Simulation summary

With r2SCAN+rVV10, we obtain for Te4O9 (R-3, rhombohedral) (T = 300 K) a lattice thermal conductivity κL of 2.9 W m-1 K-1, an isotopically pure lattice thermal conductivity of 2.9 W m-1 K-1, a lattice thermal conductivity including grain-boundary scattering (100 nm grains) of 2.1 W m-1 K-1, a lattice thermal diffusivity (D_lat) of 1.3 mm²/s, a heat capacity at constant volume (Cv) of 2.26 MJ/(m³ K) and an anharmonic linewidth/frequency (heat-capacity-weighted, %) of 1.9.
Calculations on MgTiO3 (P-1, triclinic) (T = 600 K) with DFT-r2SCAN yield a lattice thermal conductivity along the a axis of 8.2 W m-1 K-1, a b-axis lattice thermal conductivity of 7.2 W m-1 K-1 and a κL along c of 4.6 W m-1 K-1.
Calculations on AgCuZnSnSe4 (I-4, tetragonal) (T = 300 K) with r2SCAN+rVV10 yield a lattice thermal conductivity along the a axis of 1.9 W m-1 K-1, a b-axis lattice thermal conductivity of 1.9 W m-1 K-1 and a κL along c of 1.9 W m-1 K-1.
Calculations on ThTe3 (P2_1/m, monoclinic) (T = 600 K) with r2SCAN+rVV10 yield a lattice thermal conductivity along the a axis of 0.99 W m-1 K-1, a b-axis lattice thermal conductivity of 1.3 W m-1 K-1 and a κL along c of 0.28 W m-1 K-1.
With DFT-r2SCAN, we obtain for La2SF4 (R-3m, rhombohedral) (T = 300 K) a lattice thermal conductivity κL of 3.0 W m-1 K-1, an isotopically pure lattice thermal conductivity of 3.0 W m-1 K-1, a lattice thermal conductivity including grain-boundary scattering (100 nm grains) of 2.4 W m-1 K-1, a lattice thermal diffusivity (D_lat) of 1.3 mm²/s, a heat capacity at constant volume (Cv) of 2.30 MJ/(m³ K) and an anharmonic linewidth/frequency (heat-capacity-weighted, %) of 4.0.
With r2SCAN+U, we obtain for BaCoOsO6 (P312, trigonal) (T = 300 K) a lattice thermal conductivity along the a axis of 6.5 W m-1 K-1, a b-axis lattice thermal conductivity of 6.5 W m-1 K-1 and a κL along c of 3.3 W m-1 K-1.
Calculations on melilite-type Eu2MnSi2O7 (T = 300 K) with r2SCAN+U yield a lattice thermal conductivity along the a axis of 1.1 W m-1 K-1, a b-axis lattice thermal conductivity of 1.1 W m-1 K-1 and a κL along c of 0.89 W m-1 K-1.
With r2SCAN+rVV10, we obtain for Rb2CuBr2Cl2 (Cmce, orthorhombic) (T = 300 K) a lattice thermal conductivity κL of 0.83 W m-1 K-1, an isotopically pure lattice thermal conductivity of 0.83 W m-1 K-1, a lattice thermal conductivity including grain-boundary scattering (100 nm grains) of 0.71 W m-1 K-1, a lattice thermal diffusivity (D_lat) of 0.61 mm²/s, a heat capacity at constant volume (Cv) of 1.36 MJ/(m³ K) and an anharmonic linewidth/frequency (heat-capacity-weighted, %) of 5.5.
With DFT-r2SCAN, we obtain for Mn2GeS4 (Pnma) (at 300 K) a lattice thermal conductivity κL of 2.4 W m-1 K-1, an isotopically pure lattice thermal conductivity of 2.4 W m-1 K-1, a lattice thermal conductivity including grain-boundary scattering (100 nm grains) of 1.6 W m-1 K-1, a lattice thermal diffusivity (D_lat) of 1.3 mm²/s, a heat capacity at constant volume (Cv) of 1.86 MJ/(m³ K) and an anharmonic linewidth/frequency (heat-capacity-weighted, %) of 3.1.
Calculations on Sr3(BO3)2 (R-3c) (at 300 K) with DFT-r2SCAN yield a lattice thermal conductivity along the a axis of 1.3 W m-1 K-1 and a b-axis lattice thermal conductivity of 1.3 W m-1 K-1.
With r2SCAN+rVV10, we obtain for Sr2Ca3Sb4 (P2_1/c, monoclinic) (T = 300 K) a lattice thermal conductivity κL of 0.86 W m-1 K-1, an isotopically pure lattice thermal conductivity of 0.86 W m-1 K-1, a lattice thermal conductivity including grain-boundary scattering (100 nm grains) of 0.69 W m-1 K-1, a lattice thermal diffusivity (D_lat) of 0.68 mm²/s, a heat capacity at constant volume (Cv) of 1.26 MJ/(m³ K) and an anharmonic linewidth/frequency (heat-capacity-weighted, %) of 2.2.
With DFT-r2SCAN, we obtain for CaAl2SiO6 (Cc, monoclinic) (T = 600 K) a lattice thermal conductivity κL of 4.5 W m-1 K-1, an isotopically pure lattice thermal conductivity of 4.5 W m-1 K-1, a lattice thermal conductivity including grain-boundary scattering (100 nm grains) of 3.8 W m-1 K-1, a lattice thermal diffusivity (D_lat) of 1.3 mm²/s, a heat capacity at constant volume (Cv) of 3.46 MJ/(m³ K) and an anharmonic linewidth/frequency (heat-capacity-weighted, %) of 2.8.